Simulation summary

Zr4GeN2S [P-6m2] by r2SCAN -> shear modulus 78.9 GPa, Young's modulus 206 GPa, Poisson ratio 0.30, density 6.69 g/cm³, hydrostatic bulk modulus 173 GPa, universal anisotropy index 0.82
Mo15Se19 [R-3c] by r2SCAN -> shear modulus 17.5 GPa, Young's modulus 44.9 GPa, Poisson ratio 0.29, density 6.14 g/cm³, hydrostatic bulk modulus 34.0 GPa